Crystal & Symmetry & Functional & Cell volume [Å³] & Number of formula units Z \\
\hline
Li2CuUSe4 & P2/m & r²SCAN & 169.2 & 1 \\